MgNi4As2 (space group P42/mnm) | r²SCAN | Bader partial charge averaged over Mg sites 1.67 e | Bader partial charge averaged over Ni sites -0.06 e | Bader partial charge averaged over As sites -0.71 e
C20H11F2NO2 (space group P-1) | r2SCAN+rVV10 | Bader partial charge averaged over C sites 0.21 e | Bader partial charge averaged over H sites 0.08 e | Bader partial charge averaged over O sites -1.18 e | Bader partial charge averaged over N sites -1.27 e | Bader partial charge averaged over F sites -0.69 e
Y3BiS6 (space group R-3) | r2SCAN+rVV10 | Bader partial charge averaged over Y sites 2.05 e | Bader partial charge averaged over Bi sites 1.44 e | Bader partial charge averaged over S sites -1.27 e
MoCrB2 (space group I41md) | r²SCAN | Bader partial charge averaged over Mo sites 0.72 e | Bader partial charge averaged over Cr sites 0.87 e | Bader partial charge averaged over B sites -0.80 e
ZnGa2Al4 (space group P21/m) | r²SCAN | Bader partial charge averaged over Zn sites -0.38 e | Bader partial charge averaged over Ga sites -0.60 e | Bader partial charge averaged over Al sites 0.39 e
RbAg2IBr6 (space group P1) | r2SCAN+rVV10 | Bader partial charge averaged over Rb sites 0.86 e | Bader partial charge averaged over Ag sites 0.51 e | Bader partial charge averaged over I sites 0.73 e | Bader partial charge averaged over Br sites -0.44 e
MnTa2NbS8 (space group Pmm2) | r2SCAN+rVV10 | Bader partial charge averaged over Mn sites 1.11 e | Bader partial charge averaged over Ta sites 1.90 e | Bader partial charge averaged over Nb sites 1.69 e | Bader partial charge averaged over S sites -0.83 e
Y2Pt2Cu (space group Immm) | r²SCAN | Bader partial charge averaged over Y sites 1.72 e | Bader partial charge averaged over Pt sites -1.61 e | Bader partial charge averaged over Cu sites -0.22 e
SrLaRh2O6 (space group Pmn21) | r²SCAN | Bader partial charge averaged over Sr sites 1.62 e | Bader partial charge averaged over La sites 2.16 e | Bader partial charge averaged over Rh sites 1.47 e | Bader partial charge averaged over O sites -1.12 e
NbVC2 (space group R-3m) | r²SCAN | Bader partial charge averaged over Nb sites 1.86 e | Bader partial charge averaged over V sites 1.60 e | Bader partial charge averaged over C sites -1.73 e
NdCrTeO6 (space group P-31c) | r2SCAN+U | Bader partial charge averaged over Nd sites 2.36 e | Bader partial charge averaged over Cr sites 1.89 e | Bader partial charge averaged over Te sites 3.43 e | Bader partial charge averaged over O sites -1.28 e
CaPbZnCl6 (space group P-31c) | r2SCAN+rVV10 | Bader partial charge averaged over Ca sites 1.60 e | Bader partial charge averaged over Pb sites 1.38 e | Bader partial charge averaged over Zn sites 1.24 e | Bader partial charge averaged over Cl sites -0.70 e
Nb4MoSb4 (space group I4/m) | r²SCAN | Bader partial charge averaged over Nb sites 0.81 e | Bader partial charge averaged over Mo sites -0.18 e | Bader partial charge averaged over Sb sites -0.76 e
Sc2HfCo (space group Pnma) | r²SCAN | Bader partial charge averaged over Sc sites 1.29 e | Bader partial charge averaged over Hf sites 0.03 e | Bader partial charge averaged over Co sites -2.62 e
cerium pentaphosphate (CeP5O14) (space group Pmna) | r2SCAN+U | Bader partial charge averaged over Ce sites 2.41 e | Bader partial charge averaged over P sites 3.88 e | Bader partial charge averaged over O sites -1.56 e
C4H12CuN2O4 (space group P21/c) | r2SCAN+rVV10 | Bader partial charge averaged over N sites -1.20 e | Bader partial charge averaged over H sites 0.25 e | Bader partial charge averaged over Cu sites 1.13 e | Bader partial charge averaged over C sites 0.81 e | Bader partial charge averaged over O sites -1.26 e
Ba4Pt5P5 (space group Cmcm) | r²SCAN | Bader partial charge averaged over Ba sites 1.33 e | Bader partial charge averaged over Pt sites -0.61 e | Bader partial charge averaged over P sites -0.46 e
AgGaAl4S8 (space group P-42m) | r²SCAN | Bader partial charge averaged over Ag sites 0.45 e | Bader partial charge averaged over Ga sites 1.32 e | Bader partial charge averaged over Al sites 2.34 e | Bader partial charge averaged over S sites -1.39 e
Ca3Pd7Si4 (space group C2/m) | r²SCAN | Bader partial charge averaged over Ca sites 1.39 e | Bader partial charge averaged over Pd sites -0.73 e | Bader partial charge averaged over Si sites 0.23 e
AgSn2TeS3 (space group R-3m) | r2SCAN+rVV10 | Bader partial charge averaged over Ag sites 0.42 e | Bader partial charge averaged over Sn sites 1.36 e | Bader partial charge averaged over Te sites -0.50 e | Bader partial charge averaged over S sites -0.88 e
W3Ga (space group Pm-3n) | r²SCAN | Bader partial charge averaged over W sites 0.04 e | Bader partial charge averaged over Ga sites -0.12 e
Ca(OH)I (space group C2/m) | r2SCAN+rVV10 | Bader partial charge averaged over Ca sites 1.59 e | Bader partial charge averaged over O sites -1.37 e | Bader partial charge averaged over H sites 0.56 e | Bader partial charge averaged over I sites -0.78 e
C13H11ClF3NO2 (space group P-1) | r2SCAN+rVV10 | Bader partial charge averaged over C sites 0.39 e | Bader partial charge averaged over H sites 0.07 e | Bader partial charge averaged over O sites -1.22 e | Bader partial charge averaged over N sites -1.27 e | Bader partial charge averaged over Cl sites -0.17 e | Bader partial charge averaged over F sites -0.68 e
Fe2Al13 (space group P-1) | r²SCAN | Bader partial charge averaged over Fe sites -1.58 e | Bader partial charge averaged over Al sites 0.24 e